Hf₄SnPbAs₆ (I4̄2m) by PET-OMat-S (machine-learned potential) → frequency of the lowest Γ-point optical mode (negative values denote imaginary frequencies) 53.48 cm-1